DFT results

Q: What does HSE03 give for Mo₂CSi (Imm2, #44)?
A: The cell volume is 94.18 Å³ and the number of atoms in the cell is 8.

Q: What does PBEsol give for Sb₂InSe₄Cl (C2/m, #12)?
A: The volume of the conventional unit cell (16 atoms) is 408.4 Å³.

Q: What does Stillinger-Weber (force field) give for ordered Cd₀.₂₅Zn₀.₇₅Te (P3m1, #156)?
A: The unit cell volume is 237.5 Å³ and the number of atoms in the cell is 8.

Q: What does PBEsol give for TiHfP (P-62m, #189)?
A: The unit cell volume (Z = 3) is 140.7 Å³.

Task: estimate the PBEsol result for Sn₂Au₂Ba (P2₁/m, #11).
Answer: cell volume V (Z = 2) 255.3 Å³

Task: estimate the PBEsol result for Co4Pd3Pt (I4/mmm).
Answer: volume of the unit cell 204.1 Å³, number of formula units Z 2 and volume per atom 12.76 Å³

Task: estimate the MACE-MPA-0 (machine-learned potential) result for Na₂O (Pnma, #62).
Answer: unit-cell volume 165.4 Å³ and number of formula units Z 4

Task: estimate the HSE06 result for Cd₇MgO₈ (Fm-3m, #225).
Answer: unit cell volume 807.7 Å³ and number of formula units Z 4